DFT results

r²SCAN with HSE06 band edges gives an O monovacancy (V_O) in orthorhombic Ag₂SO₄ (defect formation energy minimized over growth conditions) (remark: further charges may be stable) a formation energy E_f of the defect with charge 0 for a Fermi level at the top of the valence band of 1.25 eV.